Calculated properties

Q: What does r2SCAN+D3(BJ) give for monoclinic C<sub>2</sub>H<sub>4</sub>Sb<sub>4</sub> in P2<sub>1</sub>/c, No. 14?
A: The unit cell volume (40 atoms) is 717.9 Å³.

Q: What does DFT (LDA) give for rhombohedral BGa<sub>4</sub>P<sub>4</sub>Sb in R3m, No. 160?
A: The unit cell volume (hexagonal axes, 30 atoms) is 583.2 Å³.